DFT results

compound & symmetry & theory & result \\
\hline
Mn$_2$CoAu & #123 & r²SCAN & EFG tensor eigenvalue V$_{zz}$ for Mn 1.18 ×10²¹ V/m²; Mn-site field-gradient asymmetry parameter 0.00; magnitude of the Mn quadrupole coupling constant 9.39 MHz; highest-frequency Mn NQR line 2.82 MHz; EFG tensor eigenvalue V$_{zz}$ for Co 2.82 ×10²¹ V/m²; Co-site field-gradient asymmetry parameter 0.00 \\
RbCd$_3$Cl$_7$ & #12 & r2SCAN+rVV10 & EFG tensor eigenvalue V$_{zz}$ for Rb -3.85 ×10²¹ V/m²; Rb-site field-gradient asymmetry parameter 0.86; magnitude of the Rb quadrupole coupling constant 12.4 MHz; highest-frequency Rb NQR line 6.94 MHz \\
WMoF$_6$ & #148 & r2SCAN+U & EFG tensor eigenvalue V$_{zz}$ for F 11.7 ×10²¹ V/m²; F-site field-gradient asymmetry parameter 0.28 \\
C$_{20}$H$_{22}$Cl$_2$CuN$_2$O$_2$ & #2 & r2SCAN+rVV10 & EFG tensor eigenvalue V$_{zz}$ for Cl 34.1 ×10²¹ V/m²; Cl-site field-gradient asymmetry parameter 0.08; magnitude of the Cl quadrupole coupling constant 67.4 MHz; highest-frequency Cl NQR line 33.7 MHz \\